DFT results

When cubic InW in Pm-3m, cubic is calculated with r2SCAN, the theoretical electronic band gap is 0.00 eV.
We ran G0W0 with spin-orbit coupling on rhombohedral TlAlO₂ in R32, rhombohedral and found that its theoretical electronic band gap is 3.95 eV.
We ran r2SCAN+rVV10 on La6Ge2I5Br2 in C2/m and found that its theoretical electronic band gap is 0.00 eV.
When tetragonal SrF₂ in P4/nmm, tetragonal is calculated with HSE06, the theoretical electronic band gap is 8.73 eV.
When Mg3ZnO4 in P4/mmm (-0.8% biaxial strain in the (001) plane) is calculated with HSE06, the theoretical electronic band gap is 4.47 eV.
When monoclinic NbOCl₂ in C2/c, monoclinic is calculated with HSE06, the theoretical electronic band gap is 1.92 eV.
We ran HSE06 on orthorhombic InSCl in Pmmn, orthorhombic and found that its theoretical electronic band gap is 2.62 eV.
We ran LDA on tetragonal Pb₄SnS₃Te₂ in I4mm, tetragonal (remark: doubtful: the gap is so narrow that the bands may be crossed or inverted) and found that its theoretical electronic band gap is 0.02 eV.